## Ba2CuAgSb2 (space group P-6m2)
PET-MAD-S 1.6 (machine-learned potential) results
mean atomic volume: 30.6 Å^3/atom

## TlAmBr3 (space group Cmcm)
r²SCAN+rVV10 results
mean atomic volume: 33.8 Å^3/atom

## Ba7AgGa5Se15 (space group P31c)
r²SCAN+rVV10 results
mean atomic volume: 29.0 Å^3/atom

## CsRb3Tl2F6 (space group C2/m)
r²SCAN results
mean atomic volume: 22.9 Å^3/atom